Calculated properties

1. nickel silicide (Ni₃Si) (Pm-3m, No. 221): GFN1-xTB (tight binding) (remark: without LO-TO splitting) highest phonon wavenumber at q = 0 (without LO–TO splitting) 159 1/cm
2. cesium silver aluminum fluoride (Cs₂AgAlF₆) (Fm-3m, No. 225): r²SCAN (remark: without LO-TO splitting) highest phonon wavenumber at q = 0 (without LO–TO splitting) 530 1/cm